First-principles data

Crystal & Symmetry & Theory & Modulus of rigidity [GPa] & Young's modulus E [GPa] \\
\hline
MnRu3Si8 & C2/m & r²SCAN & 121 & 300 \\